Ti2MnCoRh2Ga2 in #115
functional: r2SCAN meta-GGA
energy above the convex hull: 18 meV atom⁻¹
cohesive energy: 4.90 eV/atom
density of states at the Fermi level: 0.35 per eV per atom
unrenormalised electronic heat capacity coefficient: 6.64 mJ/(mol K²)
density ρ: 8.35 g cm⁻³

Mn3Au7 intermetallic in #12
functional: r2SCAN meta-GGA
energy above the convex hull: 44 meV atom⁻¹
cohesive energy: 3.59 eV/atom
density of states at the Fermi level: 0.37 per eV per atom
unrenormalised electronic heat capacity coefficient: 8.8 mJ/(mol K²)
density ρ: 15.16 g cm⁻³
energy of formation including the spin-orbit interaction: -0.244 eV/atom

Hf2TiSnZn2N2 in Amm2
functional: PBEsol+DMFT
Sommerfeld coefficient: 12.160 mJ/(mol K²)

Ba7Sr2 intermetallic in #162
functional: r2SCAN meta-GGA
energy above the convex hull: 13 meV atom⁻¹
cohesive energy: 1.99 eV/atom
density of states at the Fermi level: 1.68 per eV per atom
unrenormalised electronic heat capacity coefficient: 35.64 mJ/(mol K²)
density ρ: 3.17 g cm⁻³

La4Ni2Au5 intermetallic in #10
functional: r2SCAN meta-GGA
energy above the convex hull: 53 meV atom⁻¹
cohesive energy: 4.54 eV/atom
density of states at the Fermi level: 0.71 per eV per atom
unrenormalised electronic heat capacity coefficient: 18.5 mJ/(mol K²)
density ρ: 10.59 g cm⁻³
energy of formation including the spin-orbit interaction: -0.715 eV/atom

L12 NbAl3
functional: PBEsol+DMFT
Sommerfeld coefficient: 5.328 mJ/(mol K²)

Sc2IrCu in Fm-3m
functional: PET-OMAD-S (machine-learned potential)
lowest zone-centre optic mode frequency (negative when imaginary): 104.0 cm-1
average linear thermal expansion coefficient at 300 K: 11.21 10⁻⁶/K
heat-capacity-weighted average of the mode Grüneisen parameters at 300 K: 1.814
constant-pressure heat capacity at 300 K: 95.84 J/(mol K)
entropy S at T = 298.15 K: 139.96 J/(mol K)

samarium neptunium nitride Sm3NpN4 in #13
functional: r2SCAN meta-GGA
density of states at the Fermi level: 0.28 per eV per atom
unrenormalised electronic heat capacity coefficient: 5.28 mJ/(mol K²)
density ρ: 9.80 g cm⁻³
net non-4f magnetic moment: 0.00 μB per formula unit

YFeAl4 in Pmma
functional: r2SCAN meta-GGA
energy above the convex hull: 42 meV atom⁻¹
cohesive energy: 4.25 eV/atom
density of states at the Fermi level: 0.37 per eV per atom
unrenormalised electronic heat capacity coefficient: 5.28 mJ/(mol K²)
density ρ: 4.08 g cm⁻³

HfMnCo2 in P4/mmm
functional: r2SCAN meta-GGA
energy above the convex hull: 8 meV atom⁻¹
cohesive energy: 5.09 eV/atom
density of states at the Fermi level: 0.19 per eV per atom
unrenormalised electronic heat capacity coefficient: 1.76 mJ/(mol K²)
density ρ: 10.6 g cm⁻³
energy of formation including the spin-orbit interaction: -0.337 eV/atom

Ni2AuIn intermetallic in #225
functional: PBEsol+DMFT
Sommerfeld coefficient: 7.752 mJ/(mol K²)

Ba6Ca7 intermetallic in #166
functional: r2SCAN meta-GGA
cohesive energy: 2.07 eV/atom
density of states at the Fermi level: 0.70 per eV per atom
unrenormalised electronic heat capacity coefficient: 21.4 mJ/(mol K²)
density ρ: 2.53 g cm⁻³